With PBEsol, we obtain for Co2GeSi (#51) a unit cell volume of 93.90 Å³ and a number of formula units Z of 2. Calculations on monoclinic HfO2 with PET-OMAD-S (machine-learned potential) yield a cell volume of 135.9 Å³, a number of atoms in the cell of 12 and a volume per atom of 11.33 Å³. With r2SCAN, we obtain for Sr2Lu2Cu2Se3S3 (#8) a unit cell volume of 538.3 Å³ and a number of formula units Z of 2. With LDA, we obtain for WTi2Pt (#123) a conventional cell volume (Z = 1) of 59.29 Å³. With PBEsol, we obtain for Ga2AlAs3 (#115) a cell volume V of 276.1 Å³, a number of formula units Z of 2 and a volume per atom of 23.01 Å³. With PBE, we obtain for Ag2Co7Sn2Bi (P3m1) a unit-cell volume (12 atoms) of 175.1 Å³. Calculations on Cr3Si-type Nb3Al with BEEF-vdW yield a unit cell volume of 140.6 Å³ and a number of formula units Z of 2. With r2SCAN, we obtain for Zr2Co (#140) a volume of the conventional unit cell (12 atoms) of 223.4 Å³ and a volume per atom of 18.62 Å³. With r2SCAN, we obtain for Ba3Pt4Zn2In2 (P-3m1) a volume of the unit cell of 291.4 Å³, a number of atoms in the cell of 11 and a volume per atom of 26.49 Å³. With PBEsol, we obtain for BaCo2As2 (#69) (remark: doubtful: it relaxed to a cell whose proportions differ from the given one's by over 8%) a unit cell volume of 372.5 Å³, a number of atoms in the cell of 20 and a volume per atom of 18.63 Å³. Calculations on Zr2Ir3CuSi4 (#115) with MACE-MPA-0 (machine-learned potential) yield a cell volume V (Z = 1) of 158.8 Å³. Calculations on InAl5SbAs5 (#25) with r2SCAN yield a cell volume of 296.6 Å³, a number of formula units Z of 1 and a volume per atom of 24.72 Å³. With PBEsol, we obtain for Cs3Au2Cl (#71) a unit cell volume (Z = 2) of 524.7 Å³. Calculations on In6GaN2Sb5 (#160) with MACE-MPA-0 (machine-learned potential) yield a volume of the unit cell (hexagonal axes) of 1232 Å³, a number of formula units Z of 3 and a volume per atom of 29.34 Å³. With r2SCAN, we obtain for Sc2Mo3O12 (#167) a cell volume (hexagonal axes, Z = 6) of 1952 Å³. Calculations on Sr2LaMn2FeO9 (#165) with r²SCAN+U yield a volume of the unit cell (Z = 2) of 342.0 Å³ and a volume per atom of 11.40 Å³. Calculations on CaPdAuGa2 (I-4m2) with PBEsol yield a cell volume (Z = 2) of 192.1 Å³ and a volume per atom of 19.21 Å³. Calculations on AgCu2Ge (#225) with PBEsol yield a cell volume V of 223.2 Å³ and a number of atoms in the cell of 16. With N12, we obtain for TaW2Ge (#40) a cell volume of 249.3 Å³ and a number of atoms in the cell of 16. Calculations on AlB2P2As (#5) with r2SCAN yield a conventional cell volume (24 atoms) of 359.4 Å³. With r²SCAN+rVV10, we obtain for In17TcSe27 (P1) a unit cell volume of 1175 Å³ and a number of atoms in the cell of 45. Calculations on Cu3AgSn5 (I-4m2) with r2SCAN yield a unit cell volume (18 atoms) of 378.9 Å³. Calculations on MgV4AlC2 (#187) with PET-OMat-S (machine-learned potential) yield a unit cell volume of 101.4 Å³ and a number of atoms in the cell of 8. With PET-OMAD-S (machine-learned potential), we obtain for α-NbPd3 a unit cell volume (8 atoms) of 119.8 Å³. With HSE06, we obtain for LaMn3Rh4O12 (R-3) a volume of the conventional unit cell (hexagonal axes, 60 atoms) of 628.8 Å³. Calculations on La4SBr5 (C2/m) with r²SCAN+rVV10 yield a conventional cell volume of 628.2 Å³ and a number of formula units Z of 2. With vdW-DF3-opt2, we obtain for LaTaN2O (Pmc21) a cell volume of 132.8 Å³, a number of atoms in the cell of 10 and a volume per atom of 13.28 Å³. Calculations on Nb11Mo (Immm) with SOGGA11 (remark: doubtful: it relaxed to a cell whose proportions differ from the given one's by over 8%) yield a volume of the unit cell of 420.4 Å³ and a number of formula units Z of 2. With rigid-ion Morse (force field), we obtain for Ruddlesden-Popper Ba2SnO4 (I4/mmm) a conventional cell volume of 229.1 Å³, a number of atoms in the cell of 14 and a volume per atom of 16.36 Å³. With r2SCAN, we obtain for GaTiV2N2 (#194) a unit-cell volume of 132.8 Å³, a number of atoms in the cell of 12 and a volume per atom of 11.07 Å³. With r2SCAN, we obtain for Ti8FeCo3In4 (#1) a cell volume of 266.6 Å³ and a number of atoms in the cell of 16. Calculations on La3LuAg4O4 (#107) with r2SCAN yield a unit-cell volume of 487.6 Å³ and a number of formula units Z of 2.